Simulation summary

- Sc2O (No. 141): r2SCAN unit cell volume 186.6 Å³, number of formula units Z 4
- MoTaC2 (No. 160): PBEsol unit cell volume (hexagonal axes, 12 atoms) 157.5 Å³, volume per atom 13.12 Å³
- SrCu2Si2 (No. 139): PBE unit-cell volume (Z = 2) 175.5 Å³
- Zr2SiGeO8 (I-4m2): rigid-ion Morse (force field) unit cell volume 272.9 Å³, number of atoms in the cell 24
- LaAlO3 (lanthanum aluminum oxide) (No. 194): r²SCANh volume of the conventional unit cell 134.9 Å³, number of formula units Z 2
- Ti6Si2C (No. 189): MS-PBEl unit cell volume 128.2 Å³, number of formula units Z 1, volume per atom 14.24 Å³
- Ga2GeAs2 (No. 160): r2SCAN unit-cell volume (hexagonal axes, Z = 6) 684.3 Å³
- BaAg2SiSe4 (No. 121): r²SCAN+rVV10 unit-cell volume (Z = 2) 411.2 Å³
- LiSnBr3 (No. 11): r2SCAN conventional cell volume 321.6 Å³, number of formula units Z 2
- RbAuO2 (No. 63): PBEsol unit-cell volume 344.6 Å³, number of atoms in the cell 16, volume per atom 21.54 Å³
- In2BiP (No. 122): r²SCAN+rVV10 unit-cell volume (Z = 4) 495.5 Å³, volume per atom 30.97 Å³
- SrTiO3 (strontium titanium oxide) (No. 167): HSE06 unit cell volume (hexagonal axes, 30 atoms) 354.0 Å³
- antifluorite lithium sulphide: r2SCAN conventional cell volume 184.8 Å³, number of formula units Z 4
- PdAu2In (No. 119): PBEsol unit cell volume 136.3 Å³, number of atoms in the cell 8
- Cs2KRbTeSe5 (Cm): HSE06 cell volume V 748.4 Å³, number of atoms in the cell 20
- GeC3 (P-4m2): GFN1-xTB (tight binding) volume of the unit cell (Z = 1) 34.49 Å³
- AlBNAs (No. 8): PBEsol cell volume V (8 atoms) 132.9 Å³, volume per atom 16.61 Å³
- CdSnBr6 (P-3): r2SCAN volume of the unit cell 774.4 Å³, number of atoms in the cell 24
- ScPdAu (I4mm): PET-MAD-S 1.6 (machine-learned potential) unit-cell volume 105.3 Å³, number of formula units Z 2, volume per atom 17.55 Å³
- Sc2HfZrTi4Sb4 (No. 38): MS0 volume of the conventional unit cell 491.1 Å³, number of atoms in the cell 24
- HoCr2O5 (No. 63): r²SCAN+U conventional cell volume (32 atoms) 392.0 Å³
- Pb2NiO4 (No. 2): r²SCAN+U unit cell volume 212.4 Å³, number of formula units Z 2
- CsLaSn2Br8 (No. 2): r²SCAN+rVV10 cell volume (Z = 1) 451.8 Å³
- Ga6AlP3As4 (No. 160): PET-OMat-S (machine-learned potential) cell volume (hexagonal axes, Z = 3) 944.0 Å³, volume per atom 22.48 Å³